trigonal CrW3C2N2 (P3m1, trigonal) by HSE06 → volume of the conventional unit cell 76.71 Å³, number of formula units Z 1, volume per atom 9.589 Å³
tetragonal Sc4PtAuAg6 (I4mm, tetragonal) by vdW-DF3-opt1 → unit cell volume 430.4 Å³, number of formula units Z 2
rhombohedral Ag2Cu3Cl4Br (R3m, rhombohedral) by PBEsol → unit cell volume (hexagonal axes) 651.5 Å³, number of atoms in the cell 30, volume per atom 21.72 Å³
tetragonal MoAg (P4/nmm, tetragonal) by LDA → cell volume V (4 atoms) 63.34 Å³, volume per atom 15.84 Å³
orthorhombic ordered Na0.5Li0.5Si (Imm2, orthorhombic) by PBEsol → conventional cell volume 202.3 Å³, number of atoms in the cell 8
monoclinic CaTlSbBr2Cl4 (C2, monoclinic) by r2SCAN → cell volume (Z = 2) 614.2 Å³
orthorhombic Na3Li3TePo2 (Imm2, orthorhombic) by PBEsol → unit cell volume 519.8 Å³, number of atoms in the cell 18
fluorite-type PtGa2 by PBE → unit-cell volume 216.8 Å³, number of formula units Z 4
Heusler Fe2TiAl by r2SCAN → conventional cell volume (Z = 4) 194.2 Å³
spinel FeCr2O4 by RPBE → unit cell volume 609.3 Å³, number of atoms in the cell 56, volume per atom 10.88 Å³
β-GeS2 (P21/c) by MS2 → unit cell volume 1384 Å³, number of formula units Z 16, volume per atom 28.84 Å³
cubic Ge3N4 (I-43d, cubic) by r2SCAN → unit cell volume (28 atoms) 316.1 Å³
triclinic K2B4O7 (P-1, triclinic) by PET-OMATPES (a learned potential that was trained on r2SCAN), at its own relaxed structure and not DFT's → unit cell volume (Z = 4) 619.3 Å³
MnFeAl2 (Cmcm) by PBEsol → unit cell volume 192.2 Å³, number of formula units Z 4, volume per atom 12.01 Å³
orthorhombic NbW3C4 (Imm2, orthorhombic) by PET-OMat-S (machine-learned potential) → cell volume 173.4 Å³, number of formula units Z 2
K2VMnH6 (Fm-3m) by r2SCAN → conventional cell volume 482.4 Å³, number of atoms in the cell 40